C$_{18}$H$_{38}$FeN$_{14}$Ni (P$\bar{1}$, #2) / r²SCAN+rVV10 / Ni 3d orbital occupancy per atom: 8.4 / VBM-referenced center of mass of the occupied Ni 3d partial DOS: -1.65 eV / Fe 3d orbital occupancy per atom: 6.8 / VBM-referenced center of mass of the occupied Fe 3d partial DOS: -1.75 eV / C 2p orbital occupancy per atom: 2.7 / VBM-referenced center of mass of the occupied C 2p partial DOS: -5.70 eV
RhIr (C2/m) / DFT (r2SCAN) / L* value: 91 / color coordinate a*: -1 / CIELAB b*: 1 / CIELAB chroma C*: 2
12R-Ba$_{4}$ZrRu$_{3}$O$_{12}$ / DFT (r2SCAN) / percent a-axis strain at 1% volumetric strain: 0.36 / percent change in lattice parameter c per 1% change in volume: 0.27
CeH2CP2O6 (C2/m, #12), 600 K / r²SCAN+U / lattice heat conductivity: 2.5 W/m·K / lattice contribution to thermal conductivity in the isotopically pure limit: 2.5 W/m·K / κ$_{lat}$ (grain size 100 nm): 2.1 W/m·K / thermal diffusivity due to phonons: 0.89 mm²/s / constant-volume heat capacity: 2.77 MJ/(m³ K)
Hf2Ge (I4/mcm) / DFT (LDA) / DOS near E$_{F}$ (about ±0.4 eV): 0.459 states/eV per atom
Y$_{3}$PtGa$_{5}$ (P$\bar{6}$2m, #189) / DFT (r2SCAN) / interband contribution to ε$_{2}$ at 0.5 eV: 23 / interband contribution to ε$_{2}$ at 0.75 eV: 24 / interband contribution to ε$_{2}$ at 1 eV: 24 / interband contribution to ε$_{2}$ at 1.25 eV: 20 / interband contribution to ε$_{2}$ at 1.5 eV: 21 / interband contribution to ε$_{2}$ at 2 eV: 32
CsPdCl$_{3}$ (Ibam, #72) / r²SCAN+rVV10 / electron effective mass m$_{e}$* along the a direction: 2.1 m₀ / conduction-band effective mass along b: 5.3 m₀ / electron mass parallel to the c-axis: 44 m₀
Fm-3m CaO(100) on Pnma Ca2GeO4(100) / r²SCAN+rVV10 with HSE06 band edges / valence band offset ΔE$_{v}$ (positive if lower in Ca$_{2}$GeO$_{4}$): 1.05 eV / conduction band offset ΔE$_{c}$ (positive if lower in Ca$_{2}$GeO$_{4}$): 0.906 eV
C$_{11}$H$_{19}$ClN$_{2}$Pd (P$\bar{1}$, #2) / r²SCAN+rVV10 / N 2p orbital occupancy per atom: 3.6 / VBM-referenced center of mass of the occupied N 2p partial DOS: -5.40 eV / H 1s orbital occupancy per atom: 0.7 / VBM-referenced center of mass of the occupied H 1s partial DOS: -5.44 eV / Pd 4d orbital occupancy per atom: 8.8 / VBM-referenced center of mass of the occupied Pd 4d partial DOS: -1.12 eV
scheelite-type hafnium germanate / GW (G₀W₀@r²SCAN) / calculated minimum direct energy gap: 6.97 eV / Z$_{VBM}$: 0.79 / quasiparticle residue at the bottom of the conduction band: 0.83 / calculated electronic band gap E$_{g}$ with SOC included: 6.84 eV / calculated min. direct gap (incl. SOC): 6.96 eV
SmPdIn (P-62m) / DFT (r2SCAN) / In-site V$_{zz}$: -4.94 ×10²¹ V/m² / η of the EFG at In: 0.12 / absolute value of eQV_zz/h at the indium nucleus: 92.2 MHz / highest nuclear quadrupole resonance frequency of indium: 15.3 MHz
BaLaPd$_{4}$Sn$_{2}$(0001) surface (P$\bar{6}$m2, #187), top layer a half layer of Ba, then Pd / DFT (r2SCAN) / surface energy σ: 0.75 J/m^2
hexagonal TaSi$_{2}$(0001)/cubic Li$_{2}$Se(111) interface / r²SCAN+rVV10 with HSE06 band edges (remark: this method failed a lab check: a barrier's change between two metals on one substrate) / Schottky barrier height for electrons: 1.34 eV / Schottky barrier height for holes: 2.33 eV
brannerite-type zinc metavanadate, O monovacancy, 4i, frac. coords. 0.31 0 0.43, growth conditions minimizing the defect's E$_{form}$ / r²SCAN with HSE06 band edges (remark: further charges may be stable) / defect formation energy E^f for a mid-gap Fermi level: 0.21 eV
TaAgCu2 (P4/mmm) / OFR2 / average volume per atom: 14.4 Å3/atom
ordered AlSb$_{0.5}$As$_{0.5}$ (I$\bar{4}$2d, #122) / r²SCAN+rVV10 / bulk modulus B$_{0}$: 66 GPa
FeTiAsSe$_{2}$ (P2/m, #10) / r²SCAN+rVV10 / E$_{form}$: -0.73 eV atom⁻¹
YRh2B2C (I4/mmm) / DFT (r2SCAN) / lattice parameter a: 3.768 Å / lattice constant c: 10.35 Å / ρ$_{calc}$: 7.422 g/cc / ⟨d$_{NN}$⟩: 1.917 Å
K$_{2}$NbI$_{8}$ (C2/m, #12) / r²SCAN+rVV10 / site-resolved magnetic moment (Nb): 0.19 μ_B
Ra$_{2}$AcNbO$_{6}$ (C2/m, #12) / r²SCAN shifted to the HSE06 gap / photon energy hν at the 1 per micron onset of direct absorption: 4.95 eV / calculated E$_{onset}$ − E$_{g}$: 0.48 eV / photon energy hν at the 10 per micron onset of direct absorption: 5.48 eV / linear absorption coefficient (direct transitions, 589 nm): 0.00 per μm / ideal solar cell efficiency η (thickness L = 0.5 μm, direct absorption): 0.0 %
zirconium pentatelluride (ZrTe$_{5}$) (Cmcm, #63) / r²SCAN+D3(BJ) / E$_{form}$: -0.57 eV atom⁻¹
SrMg$_{2}$Au$_{4}$ (I4/mmm, #139) / DFT (r2SCAN) / spectral width of the hyperbolic regime: 0.00 eV / absorptive part ε$_{2}$ of the interband dielectric function averaged from 800 to 2500 nm: 24
Sc4Zn3Si (R-3m) / DFT (r2SCAN) / minimum Sc–Zn interatomic distance: 2.78 Å / minimum Sc–Si interatomic distance: 2.82 Å
WCo$_{5}$ (P$\bar{6}$2m, #189) / DFT (LDA) / DOS near E$_{F}$ (about ±0.2 eV): 1.200 states/eV per atom / near-E$_{F}$ spin polarization: -20.79 % / maximum atom-resolved spin moment: 0.733 μ_B